First-principles data

We ran GW (G0W0 from PBE) on rock-salt silver chloride (-1.6% [001] uniaxial strain) and found that its calculated band gap is 2.33 eV. In the lab, unstrained AgCl (Fm-3m) shows a band gap of 3.2 eV (298 K).